Computed values

DFT (PBEsol) predicts that Fr2N2Br in C2/m has a lowest Γ-point phonon frequency excluding acoustic modes (imaginary reported as negative) of 38.16 cm⁻¹.
MACE-MPA-0 (machine-learned potential) gives CoNb4PdTi6 in I4/mmm an average volume per atom of 16.6 Å3/atom.
DFT (r2SCAN) predicts that GaNpO6Sr in P-31c has a ΔE_hull of 146 meV atom⁻¹, a cohesive energy (E_coh) of 5.51 eV atom⁻¹, a calculated density of 6.21 g/cm³ and an E_form (SOC) of -2.666 eV atom⁻¹.
DFT (r2SCAN) gives Bi4CsF13 in I-4 a 2p orbital population per F atom (occupied states) of 5.6 and a fluorine 2p band centre (filled states only, valence band top at zero) of -2.13 eV.
PET-MAD-S 1.6 (machine-learned potential) gives La2Y2PSbBi2 in P2/m (remark: without LO-TO splitting) an ω_max(Γ) of 215 cm⁻¹.
r²SCAN+rVV10 shifted to the HSE06 gap predicts that Br5CaRbZn in C2/c has a threshold energy for direct absorption of 1 per micrometer of 5.16 eV, a calculated E_onset − Eg of 0.07 eV, a threshold energy for direct absorption of 10 per micrometer of 5.79 eV, a direct absorption coefficient at 589 nm of 0.00 per μm and a photovoltaic efficiency limit of a 0.5 μm film from direct optical transitions of 0.0 %.
DFT (r2SCAN) gives Cu2SeSnTe2 in Cmc21 a calculated density of 5.969 g/cm³, an average nearest-neighbor distance of 2.512 Å, a cell parameter a of 12.73 Å, a unit cell dimension b of 7.264 Å, a lattice constant c of 6.981 Å and an average Sn-site bond length (4 nearest neighbors) of 2.726 Å.
DFT (r2SCAN) predicts that Pb2CuUS5 in Cmc21 has a conduction-band density-of-states effective mass of 9.1 mₑ, an electron effective density of states (Nc) at room temperature of 6.9e+20 cm^-3, a splitting between the lowest CB and the next like-spin CB of 0.00 eV, a valence-band hole effective mass of 1.4 mₑ, a hole DOS effective mass of 1.9 mₑ and a hole effective density of states (Nv) at room temperature of 6.6e+19 cm^-3.
hybrid DFT (HSE06) gives GeO8P2Sr in C2/c a calculated smallest valence-to-conduction band separation at the same k-point of 6.71 eV and a calculated electronic band gap Eg with SOC included of 6.50 eV.
r²SCAN+rVV10 predicts that EuI6LiRb2 in Fm-3m has a DOS at EF with SOC of 0.67 per eV per atom.
DFT (r2SCAN) predicts that CaH6LaNa in P3 has an average self-force constant of Na of 33 N/m, an average self-force constant of Ca of 97 N/m, an average self-force constant of La of 201 N/m and an average self-force constant of H of 44 N/m.
DFT (r2SCAN) predicts that Rh2Sr5 in C2/c has an average volume per atom of 34.2 Å3/atom.